- ZnHgCuBr5 in C222: r²SCAN+rVV10 total magnetic moment per formula unit 0.00 μB
- CdPbBr4 in I41/a: optB86b-vdW total magnetic moment per formula unit 0.00 μB
- IrTi3 in Immm: r2SCAN total magnetic moment per formula unit 0.00 μB
- wurtzite beryllium telluride: HSE06+D3 total magnetic moment per formula unit 0.00 μB
- NiFe3 in P4/mmm: r2SCAN total magnetic moment per formula unit 9.27 μB
- Al4IrRh3 in Im-3m: r2SCAN total magnetic moment per formula unit 0.00 μB
- NaIn7Si4F24 in P-43m: PBE0 total magnetic moment per formula unit 0.00 μB
- Rh2Ac in Fd-3m: PBEsol total magnetic moment per formula unit 0.00 μB
- Pu3Si in Pm-3m: r2SCAN total magnetic moment per formula unit 17.55 μB
- Sn24BePb7Te32 in R3m: HSEsol total magnetic moment per formula unit 0.00 μB
- Zr2CoN in Cmcm: r2SCAN total magnetic moment per formula unit 0.00 μB
- FeLi2F4 in P-42m: r²SCAN+U (remark: the magnetic order is undecided) total magnetic moment per formula unit 0.00 μB